PBEsol+DMFT run on Pd₅CuTi₂ (space group I4/mmm) finished: max. long-lived d moment (PM state) = 0.521 μ_B, maximum instantaneous local moment of a d shell = 1.655 μ_B, quasiparticle mass enhancement 1/Z = 1.406
PBEsol+DMFT run on AgCo₂ (space group P3̄m1), (101̄0) face, 4.5-Å-thick slab finished: max. long-lived d moment (PM state) = 1.460 μ_B, maximum instantaneous local moment of a d shell = 1.812 μ_B, quasiparticle mass enhancement 1/Z = 3.483
PBEsol+DMFT run on NiMnNa₂O₄ (space group P2/m), point defect Mn_Ni (q = 0), supercell of 32 atoms finished: max. long-lived d moment (PM state) = 3.461 μ_B, maximum instantaneous local moment of a d shell = 3.595 μ_B
PBEsol+DMFT run on ReRu3 (space group P63/mmc) finished: max. long-lived d moment (PM state) = 0.077 μ_B, maximum instantaneous local moment of a d shell = 1.550 μ_B, quasiparticle mass enhancement 1/Z = 1.131
PBEsol+DMFT run on Al₂NiRh₄Cr (space group P4/mmm) finished: max. long-lived d moment (PM state) = 2.873 μ_B, maximum instantaneous local moment of a d shell = 3.229 μ_B
PBEsol+DMFT run on Ni₄PtFe₃ (space group C2/m), -4.5% biaxial strain in (010), no Poisson relaxation finished: max. long-lived d moment (PM state) = 1.970 μ_B, maximum instantaneous local moment of a d shell = 2.433 μ_B
PBEsol+DMFT run on ZrMn2Cu3 (space group P4/mmm) finished: max. long-lived d moment (PM state) = 3.484 μ_B, maximum instantaneous local moment of a d shell = 3.633 μ_B
PBEsol+DMFT run on Fe5SiAs (space group P4/mmm) finished: max. long-lived d moment (PM state) = 2.004 μ_B, maximum instantaneous local moment of a d shell = 2.389 μ_B
PBEsol+DMFT run on ordered MoS₀.₅Te₁.₅ (space group P3m1), +3% (0001) biaxial strain finished: max. long-lived d moment (PM state) = 0.136 μ_B, maximum instantaneous local moment of a d shell = 1.808 μ_B, quasiparticle mass enhancement 1/Z = 1.178
PBEsol+DMFT run on AgCuTeO (space group P4/nmm), (100) surface, 5.6 Å film finished: max. long-lived d moment (PM state) = 0.469 μ_B, maximum instantaneous local moment of a d shell = 0.876 μ_B, quasiparticle mass enhancement 1/Z = 2.375
PBEsol+DMFT run on Pt₃Mo (space group Pm3̄m), +1.5% (001) biaxial strain finished: max. long-lived d moment (PM state) = 0.798 μ_B, maximum instantaneous local moment of a d shell = 1.977 μ_B, quasiparticle mass enhancement 1/Z = 1.397
PBEsol+DMFT run on Co₂SnSeS₂ (space group C2/m) finished: max. long-lived d moment (PM state) = 0.197 μ_B, maximum instantaneous local moment of a d shell = 1.355 μ_B, quasiparticle mass enhancement 1/Z = 1.334
PBEsol+DMFT run on Zn₂AuNiSr (space group Cmcm) finished: max. long-lived d moment (PM state) = 0.051 μ_B, maximum instantaneous local moment of a d shell = 0.871 μ_B, quasiparticle mass enhancement 1/Z = 1.119
PBEsol+DMFT run on LiNbSO6 (space group R3) finished: max. long-lived d moment (PM state) = 0.065 μ_B, maximum instantaneous local moment of a d shell = 1.418 μ_B
PBEsol+DMFT run on Fe₅Hf (space group F4̄3m), pressurized to 2.5 GPa finished: max. long-lived d moment (PM state) = 2.477 μ_B, maximum instantaneous local moment of a d shell = 2.739 μ_B
PBEsol+DMFT run on CoMo₄P (space group I422) finished: max. long-lived d moment (PM state) = 0.173 μ_B, maximum instantaneous local moment of a d shell = 1.772 μ_B, quasiparticle mass enhancement 1/Z = 1.196